DFT results

Within DFT-PBEsol, a neutral Ga-on-Hf antisite (site 1 of 2) in Hf4GaAsN2 (space group P-6m2) (32-atom cell) is found to have a mean outward shift of the defect site's first shell of neighbours of 0.259 Å and a largest shift of a host atom of 0.259 Å.

Within DFT-PBEsol, neutral Va_Sb (site 1 of 3) in SnIn₅Sb₃Te (space group P1, #1) (calculated in a cell of 30 atoms) is found to have a mean outward shift of the defect site's first shell of neighbours of -0.310 Å and a largest shift of a host atom of 1.042 Å.

Neutral Fe_Pt (next to 6 Fe and 6 Ni) in Ni₅Pt₃Fe₄ (space group Amm2, #38) (calculated in a cell of 24 atoms) was studied in DFT-r2SCAN, where its mean outward shift of the defect site's first shell of neighbours equals -0.035 Å and its largest shift of a host atom equals 0.060 Å.

Within DFT-r2SCAN, neutral Va_Ge in Zn₃Y₂Ge (space group Fmmm, #69) (calculated in a cell of 36 atoms) is found to have a mean outward shift of the defect site's first shell of neighbours of -0.054 Å and a largest shift of a host atom of 0.072 Å.

Neutral In_Ru in In₂RuY₆ (space group P6̄2m, #189) (calculated in a cell of 54 atoms) was studied in DFT-r2SCAN, where its mean outward shift of the defect site's first shell of neighbours equals 0.197 Å and its largest shift of a host atom equals 0.211 Å.

Within DFT-r2SCAN, a neutral Ir vacancy in VIrCoGa (space group F-43m) (32-atom cell) is found to have a mean outward shift of the defect site's first shell of neighbours of -0.160 Å and a largest shift of a host atom of 0.261 Å.

Neutral Sc_Bi in Bi₃ScBa₄O₁₂ (space group Im3̄m, #229) (calculated in a cell of 40 atoms) was studied in DFT-r2SCAN, where its mean outward shift of the defect site's first shell of neighbours equals 0.002 Å and its largest shift of a host atom equals 0.079 Å.

Neutral Sr_Ca (next to 2 Ba and 6 Sr) in Ca₃Sr₂Ba₂ (space group R3̄m, #166) (calculated in a cell of 28 atoms) was studied in DFT-r2SCAN, where its mean outward shift of the defect site's first shell of neighbours equals 0.060 Å and its largest shift of a host atom equals 0.063 Å.